compound	space group	case	method	remark	result
LaScZn2Ga2	P-3m1, #164	-	DFT (r2SCAN)	-	wavelength of the dip in R(λ) 410 nm; reflectivity at the dip 43 %
amorphous Al0.6Sc0.21Si0.14Hf0.05O0.953N0.428	-	-	r2SCAN+rVV10	a learned potential made the glass	gravimetric density 3.673 g cm⁻³; E 161.820 GPa; average cation coordination 4.710; average bond length d_avg 1.916 Å; formation energy per atom (E_form) -2.691 eV per atom
Cs3AtO4	Imm2, #44	-	r2SCAN+rVV10	-	principal EFG component Vzz at the At site -64.3 ×10²¹ V/m²; EFG asymmetry parameter η at the At site 0.06
Na2MgZr2Te6	C2/m, #12	-	r2SCAN+rVV10	-	formation energy -1.1 eV per atom
LaMg5Ru2	P42/ncm, #138	-	DFT (r2SCAN)	-	plasma frequency ωp 2.08 eV; Fermi velocity vF (rms) 2.91 ×10⁵ m/s; bulk resistivity × electron mean free path 34.9 ×10⁻¹⁶ Ω m²; ωp,min 1.97 eV; max. plasma freq. 2.14 eV; resistivity–mean free path product along the best axis 34.0 ×10⁻¹⁶ Ω m²
amorphous C60H40 (ρ = 2.391 g/cm³)	-	-	r2SCAN+rVV10	a learned potential made the glass; the glass is under strong stress; this method failed its lab check; its conductivities tend to be low	600 K thermal conductivity by the Allen-Feldman (AF) method 2.23 W/mK
Ca2Rh3CuSb4	P-4m2, #115	-	DFT (r2SCAN)	-	Ca 3d PDOS at EF (states/eV/Ca atom) 0.31; Rh 4d PDOS at EF (states/eV/Rh atom) 0.61; Cu 3d PDOS at EF (states/eV/Cu atom) 0.14; Sb 5s PDOS at EF (states/eV/Sb atom) 0.059; Sb 5p PDOS at EF (states/eV/Sb atom) 0.40
sillimanite (Al2SiO5)	Pnma	Ti on Al's site, site 4c at 0.15 0.25 0.36	r2SCAN with HSE06 band edges	-	(+/0) level relative to the valence band maximum 4.43 eV; donor ionization energy (+/0) 2.64 eV
Ba4GaSbO8	Cmmm, #65	point defect V_Sb[0], at the Sb-rich extreme	DFT (r2SCAN)	-	formation enthalpy 9.8 eV
monoclinic SrC2 (11-1) surface	-	Sr-terminated, with C beneath	DFT (r2SCAN)	-	half the trace of the surface stress tensor (tensile positive) 0.6 N/m
DyNi2B2	C2/c	(11-1) surface, ending in Dy over Ni	DFT (r2SCAN)	-	surface formation energy 1.9 J/m^2
NaCa2GaF8	Cmmm, #65	-	r2SCAN + spin-orbit coupling	-	valence-band spin splitting 0.00 meV; coefficient α of the SOC-induced valence-band spin splitting 0.00 eV Å; magnitude of the conduction-band spin splitting 0.00 meV; spin-splitting coefficient αCB 0.00 eV Å
M-type LuTaO4	C2/c, #15	point defect H_i, under the most favorable growth conditions for the defect	r2SCAN with HSE06 band edges	-	E_form at the VBM (q = +1) -1.83 eV; E_form at the VBM (q = -1) 6.22 eV
D022 VNi3	-	+1.5% isotropic strain within the (001) plane	DFT (PBEsol)	-	lowest ω_opt(Γ) (< 0 if imaginary) 207.9 cm-1
tetragonal Mn3Ge (101) surface	I4/mmm, #139	terminated by half a plane of Mn, with Mn and Mn beneath	DFT (r2SCAN)	-	work function Φ 4.0 eV
YGaS3	Ama2, #40	point defect H_i	r2SCAN+rVV10 with HSE06 band edges	-	(+/-) level relative to the valence band maximum 2.04 eV; (+/-) level's depth below the conduction band minimum 0.81 eV